DFT results

| Crystal | Symmetry | Theory | Unit-cell volume (4 atoms) [Å³] | Volume per atom [Å³] |
|---|---|---|---|---|
| LuTl3 | Pm-3m, cubic | r²SCAN+rVV10 | 101.4 | 25.36 |